monoclinic Tl3GdI6 in C2; r2SCAN+rVV10; magnetisation 0.18 T
monoclinic FeCoNi4 in P21/m; DFT-r2SCAN; magnetisation 1.36 T; spin polarisation at Fermi level -73 %
hexagonal TiPtP in P-62m; DFT-r2SCAN; magnetisation 0.050 T; spin polarisation at Fermi level -31 %
Hf2CrNi9 in P4/mmm; DFT-r2SCAN; magnetisation 0.20 T; spin polarisation at Fermi level 91 %
cubic Sr2Rh2O7 in Fd-3m; DFT-r2SCAN; magnetisation 0.33 T; spin polarisation at Fermi level -100 %
tetragonal La2AgSb in P4/mmm; r2SCAN+rVV10; magnetisation 0.086 T; spin polarisation at Fermi level -1 %
orthorhombic Ce3Pd5Si in Imma; DFT-r2SCAN; magnetisation 0.18 T; spin polarisation at Fermi level 38 %
Pd5Pt2 in C2/m; DFT-r2SCAN; magnetisation 0.32 T; spin polarisation at Fermi level -43 %